Simulation summary

[r²SCAN with HSE06 band edges] Bi contact on ZnO(0001) (remark: this method failed its lab check): n-type barrier height = -0.37 eV, p-type barrier height = 2.87 eV
[r²SCAN+rVV10 with HSE06 band edges] WSi₂(110)/SiGe(110) interface (remark: this method failed a lab check: a barrier's change between two metals on one substrate): n-type barrier height = 0.796 eV, p-type barrier height = 0.213 eV
[r²SCAN+rVV10 with HSE06 band edges] Cr₂AlC(101̄0)/AlSb(110) interface (remark: this method failed a lab check: a barrier's change between two metals on one substrate): n-type barrier height = 0.92 eV, p-type barrier height = 0.64 eV
[r²SCAN+rVV10 with HSE06 band edges] single-layer WSe₂/In(101) (remark: this method failed a lab check: a barrier's change between two contacts, against spectra): n-type barrier height = 0.485 eV, p-type barrier height = 1.265 eV
[r²SCAN with hybrid band edges] film of a-Ti₀.₆Ta₀.₄O₂.₂ on GaN (remark: a learned potential made the glass; this method failed a lab check: barrier for electrons): conduction band offset (Ti₀.₆Ta₀.₄O₂.₂ relative to GaN) = 0.836 eV
[r²SCAN+rVV10 with HSE06 band edges] Fm-3m Ag(111) on F-43m GaAs(111)B, fit 3 (remark: this method failed a lab check: a barrier's change between two metals on one substrate): n-type barrier height = 0.761 eV, p-type barrier height = 0.545 eV; vs measured: Ag on GaAs: Schottky barrier for electrons 0.88 eV ((110) face, 300 K, n-type, AC surface, C-V), Schottky barrier for holes 0.44 eV (300 K, p-type)
[r²SCAN+rVV10 with HSE06 band edges] TiSi₂(021) (Cmcm)/MgTe(101̄0) interface (remark: this method failed a lab check: a barrier's change between two metals on one substrate): n-type barrier height = 1.49 eV, p-type barrier height = 1.62 eV
[r²SCAN with HSE06 band edges] YCu2 on SiGe(001) (remark: this method failed its lab check): n-type barrier height = 0.08 eV, p-type barrier height = 0.95 eV
[r²SCAN+rVV10 with HSE06 band edges] MgB₂(101̄0)/Mg₂V₂O₇(001) interface (remark: this method failed a lab check: a barrier's change between two metals on one substrate): n-type barrier height = 0.397 eV, p-type barrier height = 3.83 eV
[r²SCAN+rVV10 with HSE06 band edges] Sb(0001) on MgF2(110) (rutile structure): n-type barrier height = 2.83 eV
[r²SCAN+rVV10 with HSE06 band edges] PrH₂(110)/HfS₂(0001) interface (remark: this method failed a lab check: a barrier's change between two metals on one substrate; 4f levels left out): n-type barrier height = 0.222 eV, p-type barrier height = 1.62 eV
[r²SCAN with HSE06 band edges] TaB on ZnO(0001) (remark: this method failed its lab check): n-type barrier height = -0.49 eV, p-type barrier height = 2.99 eV
[r²SCAN+rVV10 with HSE06 band edges] SrGa₄(103)/Ag₂ZnSnS₄(103) interface (remark: this method failed a lab check: a barrier's change between two metals on one substrate): n-type barrier height = -0.0519 eV, p-type barrier height = 1.38 eV
[r²SCAN with HSE06 band edges] Hf2Cu on diamond(110) (remark: this method failed its lab check): n-type barrier height = 4.27 eV, p-type barrier height = 1.03 eV
[r²SCAN+rVV10 with HSE06 band edges] TaAs₂(100)/SnSe₂(0001) interface (remark: this method failed a lab check: a barrier's change between two metals on one substrate): n-type barrier height = 0.13 eV, p-type barrier height = 1.14 eV
[r²SCAN with HSE06 band edges] Ti₃Pt₅ contact on BP(001) (remark: this method failed its lab check): n-type barrier height = 1.15 eV, p-type barrier height = 0.80 eV
[r²SCAN with HSE06 band edges] HfNi₂Si₂ contact on AlN(101̄0) (remark: this method failed its lab check): n-type barrier height = 2.11 eV, p-type barrier height = 3.50 eV
[r²SCAN+rVV10 with HSE06 band edges] Pt₂Si₃(0001)/CuScO₂(101̄0) interface (remark: this method failed a lab check: a barrier's change between two metals on one substrate): n-type barrier height = 1.59 eV, p-type barrier height = 2.06 eV
[r²SCAN+rVV10 with HSE06 band edges] interface between TiN(001) and SiO₂(100) (rutile structure): n-type barrier height = 1.54 eV
[r²SCAN+rVV10 with HSE06 band edges] TiTe₂(0001)/cubic ZnS(111)A interface (remark: this method failed a lab check: a barrier's change between two metals on one substrate): n-type barrier height = 2.85 eV, p-type barrier height = 0.558 eV
[r²SCAN with hybrid band edges] amorphous Al2O3 on monolayer MoSe2 (remark: a learned potential made the glass; this method failed its lab check): conduction band offset (Al₂O₃ relative to MoSe₂) = 1.674 eV, valence band offset (hole barrier) = 3.777 eV
[r²SCAN+rVV10 with HSE06 band edges] Ti₃InN(100)/AgAlO₂(101̄0) interface (remark: this method failed a lab check: a barrier's change between two metals on one substrate): n-type barrier height = 0.65 eV, p-type barrier height = 2.22 eV
[r²SCAN+rVV10 with HSE06 band edges] MoC(101̄1)/MgO₂H₂(0001) interface (remark: this method failed a lab check: a barrier's change between two metals on one substrate): n-type barrier height = 2.02 eV, p-type barrier height = 4.52 eV
[r²SCAN+rVV10 with HSE06 band edges] interface between Cu₃Au(111) and Na₂O(110) (antifluorite structure): n-type barrier height = 0.98 eV
[r²SCAN+rVV10 with HSE06 band edges] Ti₅Se₄(110)/La₂O₂Se(0001) interface (remark: this method failed a lab check: a barrier's change between two metals on one substrate): n-type barrier height = 0.935 eV, p-type barrier height = 2.33 eV
[r²SCAN+rVV10 with HSE06 band edges] Ni(001) on HfO2(001) (tetragonal zirconia structure): n-type barrier height = 1.86 eV; vs measured: Ni on HfO2: Schottky barrier for electrons 3.4 eV (ALD film on (100) Si, internal photoemission)
[r²SCAN+rVV10 with HSE06 band edges] interface between Ni(111) and Y₂SiO₅(001) (X2 oxyorthosilicate structure): n-type barrier height = 3.48 eV
[r²SCAN+rVV10 with HSE06 band edges] Ag(100)/CoCr₂O₄(100) interface (remark: this method failed a lab check: a barrier's change between two metals on one substrate): n-type barrier height = 1.69 eV, p-type barrier height = 2.17 eV
[r²SCAN with HSE06 band edges] Sb contact on AlN(0001̄) (remark: this method failed its lab check): n-type barrier height = 2.26 eV, p-type barrier height = 3.35 eV
[r²SCAN with HSE06 band edges] Pd contact on InAs(110) (remark: this method failed a lab check: a barrier's change between two contacts on one III–V crystal; this method failed a lab check: a barrier's change between two nitrides or other such compounds on Si or Ge): n-type barrier height = -0.320 eV, p-type barrier height = 0.570 eV
[r²SCAN+rVV10 with HSE06 band edges] interface between Cu(001) and LiNbO₃(112̄0) (lithium niobate structure): n-type barrier height = 0.63 eV
[r²SCAN with hybrid band edges] film of a-Dy₀.₇Ga₀.₃O₁.₅ on 4H-SiC (remark: a learned potential made the glass; this method failed a lab check: barrier for electrons; 4f levels left out): conduction band offset (Dy₀.₇Ga₀.₃O₁.₅ relative to 4H-SiC) = -0.073 eV